DFT results

[r2SCAN] cubic antiperovskite PdCu3N: K0 = 181 GPa
[r2SCAN] monoclinic Y2HgO4 (space group C2/m): K0 = 122 GPa